Simulation summary

[r²SCAN+D3(BJ)] K2CaSnO4 in P2/m, V(Sn)^{×} defect, 32-atom cell: cell spin magnetic moment = 4 Bohr magnetons, maximum local spin moment = 0.857 Bohr magnetons
[r²SCAN+rVV10] C17H8Fe2O5 in P-1: per-atom electron population of the occupied Fe(3d) states = 6.8, DOS-weighted average of E − E_VBM over occupied Fe 3d states = -1.95 eV, per-atom electron population of the occupied H(1s) states = 0.7, DOS-weighted average of E − E_VBM over occupied H 1s states = -6.55 eV, per-atom electron population of the occupied C(2p) states = 2.6, DOS-weighted average of E − E_VBM over occupied C 2p states = -5.61 eV
[r2SCAN meta-GGA] CaBeGe in P4/nmm: theoretical density = 3.62 g/cm³, formation energy ΔE_cp relative to the most competing phases = 66 meV/atom, cohesive energy (E_coh) = 3.70 eV atom⁻¹, D(E_F) = 0.10 per eV per atom
[DFT-LDA] PuIr2 in Fd-3m, Ca substituting for Pu, 1 in 8 (remark: doubtful: it includes the strain energy of another functional's geometry): substitution energy = 0.45 eV
[r2SCAN meta-GGA] Cu2HgGeTeSe3 in Cm: B_0 = 60 GPa
[AFQMC on cohesion (against r²SCAN)] Ba2InSbO6 in Fm-3m: AFQMC correction to the cohesive energy = 0.00 eV atom⁻¹
[r2SCAN meta-GGA] Pd2CuAu2 in C2/m: per-atom electron population of the occupied Pd(4d) states = 9.4, DOS-weighted average of E − E_F over occupied Pd 4d states = -2.21 eV, per-atom electron population of the occupied Cu(3d) states = 9.8, DOS-weighted average of E − E_F over occupied Cu 3d states = -2.12 eV, per-atom electron population of the occupied Au(5d) states = 9.7, DOS-weighted average of E − E_F over occupied Au 5d states = -4.27 eV
[DD-RSH-CAM] AlVO4 in F-43m, +2% biaxial strain in the (001) plane, other dimensions held: theoretical smallest direct gap = 8.281 eV